{"formula": "Rb2Ca2SbBi", "sg": "P4mm", "xc": "SevenNet-0 (machine-learned potential)", "remark": "doubtful: it relaxed to a cell whose proportions differ from the given one's by over 8%", "energy of formation [eV per atom]": -0.73}